First-principles data

Cu3As2O8 (space group P-1) | MS0 (remark: not the ground state) | magnetic moment 3.00 μB/formula unit
Bi₃Au₂Pd (space group P6₃mc) | r2SCAN | net magnetic moment 0.00 μB/formula unit